## triclinic Ba11Bi9O30 [No. 2]
r2SCAN results
DOS(EF) (with SOC): 0.13 per eV per atom

## MoIr5Ga4 [P4/mmm]
r2SCAN results
DOS(EF) (with SOC): 0.33 per eV per atom

## monoclinic Tl2PuSnS4 [No. 10]
r2SCAN+rVV10 results
DOS(EF) (with SOC): 0.28 per eV per atom

## tetragonal Ta5Ga2Sn [No. 140]
r2SCAN results
DOS(EF) (with SOC): 0.46 per eV per atom

## EuIrGeH [P4/nmm]
r2SCAN results
DOS(EF) (with SOC): 0.90 per eV per atom

## NiIr5 [Cm]
r2SCAN results
DOS(EF) (with SOC): 1.15 per eV per atom
cohesive energy including spin-orbit coupling: 6.02 eV/atom

## tetragonal TiCuSn [No. 139]
r2SCAN results
DOS(EF) (with SOC): 0.40 per eV per atom

## NiAu2Zn2 [C2/m]
r2SCAN results
DOS(EF) (with SOC): 0.37 per eV per atom

## monoclinic Ba3LaPt2O9 [No. 15]
r2SCAN results
DOS(EF) (with SOC): 0.38 per eV per atom

## BaNi2Sn [R-3m]
r2SCAN results
DOS(EF) (with SOC): 0.76 per eV per atom

## orthorhombic CaCu6Sn6 [No. 71]
r2SCAN results
DOS(EF) (with SOC): 0.30 per eV per atom

## tetragonal Ta5Rh4Ir [No. 123]
r2SCAN results
DOS(EF) (with SOC): 0.71 per eV per atom
cohesive energy including spin-orbit coupling: 7.03 eV/atom

## Fe2RhIr6 [P-1]
r2SCAN results
DOS(EF) (with SOC): 0.91 per eV per atom
cohesive energy including spin-orbit coupling: 5.92 eV/atom

## tetragonal CoPt [No. 141]
r2SCAN results
DOS(EF) (with SOC): 0.69 per eV per atom
cohesive energy including spin-orbit coupling: 4.97 eV/atom

## triclinic Ta3CoN [No. 2]
r2SCAN results
DOS(EF) (with SOC): 0.66 per eV per atom
cohesive energy including spin-orbit coupling: 7.07 eV/atom

## orthorhombic HoIrGe2 [No. 71]
r2SCAN results
DOS(EF) (with SOC): 0.28 per eV per atom